DFT-r2SCAN run on CrGaNbVO8 [Cm, No. 8] finished: unit cell volume = 287.8 Å³, number of atoms in the cell = 24, volume per atom = 11.99 Å³
r²SCAN+U run on TiNb2O3 [P4/mmm, No. 123] finished: cell volume = 72.48 Å³, number of formula units Z = 1, volume per atom = 12.08 Å³
rev-vdW-DF2 run on Bi6S2Te7 [C2/m, No. 12] finished: unit cell volume (30 atoms) = 990.6 Å³
DFT-PBE run on WMoN [I41md, No. 109] finished: unit cell volume (Z = 4) = 145.7 Å³
DFT-PBEsol run on MgNiIr [Imma, No. 74] finished: unit cell volume = 172.2 Å³, number of formula units Z = 4, volume per atom = 14.35 Å³
MACE-MPA-0 (machine-learned potential) run on AgAu3Ga4O8 [R-3m] finished: cell volume (hexagonal axes) = 607.2 Å³, number of atoms in the cell = 48
SevenNet-l3i5 (machine-learned potential) run on MgIn2N2 [R-3m, No. 166] finished: volume of the conventional unit cell (hexagonal axes) = 224.2 Å³, number of atoms in the cell = 15, volume per atom = 14.95 Å³
DFT-r2SCAN run on Bi6ZnO4(AsO4)4 [P1] finished: unit cell volume (31 atoms) = 442.7 Å³
DFT-r2SCAN run on La3Cd2Sn4 [C2/m, No. 12] finished: unit-cell volume (18 atoms) = 526.6 Å³, volume per atom = 29.26 Å³
r²SCAN+rVV10 run on Sn2PtSeS5 [Cm, No. 8] finished: conventional cell volume = 407.9 Å³, number of formula units Z = 2
PET-MAD-S 1.6 (machine-learned potential) run on TaNb3S8 [Cmmm, No. 65] finished: conventional cell volume = 487.7 Å³, number of atoms in the cell = 24
rMS-RPBEl run on SrTiH4 [R-3m] finished: volume of the conventional unit cell (hexagonal axes, Z = 3) = 198.3 Å³